Cs2Ag3CeF12 in C2 was studied in r2SCAN shifted to the HSE06 gap, where its refractive index along c* at a wavelength of 589 nm equals 1.52, its refractive index for 589 nm light polarised parallel to the a-axis equals 1.98 and its index of refraction along b at a wavelength of 589 nm equals 2.06.
Within r2SCAN+U, Ag2GaCrF8 in Cmmm is found to have an average Ag Bader charge of 0.83 e, an average Ga Bader charge of 2.19 e, an average Cr Bader charge of 2.05 e and an average F Bader charge of -0.74 e.